Calculated properties

| crystal | symmetry | theory | result |
|---|---|---|---|
| Na-Sr-Tl compound Na2Sr2Tl | I4/mmm, #139 | DFT (r2SCAN) | energy width ΔE of the hyperbolic window 0.00 eV; mean imaginary dielectric constant ε₂ due to interband transitions at wavelengths of 800 to 2500 nm 24 |
| Ac2(CN2)NCl | Cmmm, #65 | r²SCAN shifted to the HSE06 gap | refractive index for 589 nm light polarised parallel to the a-axis 2.18; RI at 589 nm (along b) 2.21; index of refraction along c at a wavelength of 589 nm 2.13 |